Computed values

## trigonal AgNbTeO₆ (space group P3̄1c)
r²SCAN results
Ag 4d electron count per atom (filled states): 9.9
centre of gravity of the occupied Ag 4d states with respect to the top of the valence band: -1.10 eV
Nb 4d electron count per atom (filled states): 2.5
centre of gravity of the occupied Nb 4d states with respect to the top of the valence band: -4.98 eV
Te 5s electron count per atom (filled states): 0.7
centre of gravity of the occupied Te 5s states with respect to the top of the valence band: -10.54 eV

## hexagonal Sc₃Zr₂Bi₃ (space group P6₃/mcm)
r²SCAN results
Bi 6p electron count per atom (filled states): 3.8
occupied Bi 6p band centre relative to EF: -3.50 eV

## tetragonal Ti₂Pd₂Cu₂InAl (space group P4̄m2)
r²SCAN results
In 5s electron count per atom (filled states): 1.2
occupied In 5s band centre relative to EF: -6.58 eV
In 5p electron count per atom (filled states): 2.7
occupied In 5p band centre relative to EF: -3.14 eV
Al 3p electron count per atom (filled states): 2.7
occupied Al 3p band centre relative to EF: -3.27 eV

## tetragonal Hf₃RuPd₂ (space group P4/mmm)
r²SCAN results
Hf 5d electron count per atom (filled states): 2.9
occupied Hf 5d band centre relative to EF: -2.89 eV
Ru 4d electron count per atom (filled states): 7.3
occupied Ru 4d band centre relative to EF: -3.05 eV
Pd 4d electron count per atom (filled states): 9.2
occupied Pd 4d band centre relative to EF: -4.06 eV